Simulation summary

HgGeBr2 [R3m] by r²SCAN+rVV10 → Ge–Br nearest-neighbor distance 2.80 Å, Hg–Br nearest-neighbor distance 3.73 Å
LaYCo [P2₁/m, #11] by r²SCAN → La–Co nearest-neighbor distance 2.60 Å
Eu₂MnH₆ [Fm-3m, #225] by r²SCAN → Mn–H nearest-neighbor distance 1.67 Å, Eu–H nearest-neighbor distance 2.58 Å
perovskite EuPdH₃ by r²SCAN → Pd–H nearest-neighbor distance 1.89 Å, Eu–H nearest-neighbor distance 2.68 Å
Au₂Ge [Pbcn, #60] by r²SCAN → Au–Ge nearest-neighbor distance 2.58 Å
Zr₄NbTe₄ [I4/m, #87] by r²SCAN → Zr–Te nearest-neighbor distance 2.92 Å, Nb–Te nearest-neighbor distance 3.06 Å
Zn₈Al [I4/mmm, #139] by r²SCAN → shortest Al–Al bond length 2.57 Å, shortest Zn–Zn bond length 2.57 Å
Ta6W5Mn [Immm] by r²SCAN → Ta–W nearest-neighbor distance 2.76 Å, Ta–Mn nearest-neighbor distance 2.79 Å